First-principles data

compound, symmetry, theory, unit-cell volume [Å³], number of formula units Z
KRuP, P4/nmm, r²SCAN+rVV10, 162.5, 2